Hg1 Se2 Te3 Zn4 in R3m, No. 160 / Hartree-Fock / conventional cell volume (hexagonal axes) 913.1 Å³ / number of formula units Z 3
SnO in Pmn21 / rVV10 / conventional cell volume 78.82 Å³ / number of atoms in the cell 4
NiAs-type VS in P63/mmc / SevenNet-l3i5 (machine-learned potential) / conventional cell volume (Z = 2) 53.33 Å³ / volume per atom 13.33 Å³
Hf7As4 in C2/m / DFT (r2SCAN) / conventional cell volume 842.2 Å³ / number of atoms in the cell 44
PdCu5Au6 in P4/mmm / DFT (r2SCAN) / conventional cell volume 177.8 Å³ / number of atoms in the cell 12
cobalt sulphate in Cmcm, No. 63 / r²SCAN+U / conventional cell volume (Z = 4) 268.1 Å³ / volume per atom 11.17 Å³
Mg1 O6 Sn5 in P4mm, No. 99 / PBE+D3(BJ) / conventional cell volume (12 atoms) 208.0 Å³ / volume per atom 17.34 Å³
L12 Fe3Pt in Pm-3m / DFT (r2SCAN) / conventional cell volume (Z = 1) 52.51 Å³ / volume per atom 13.13 Å³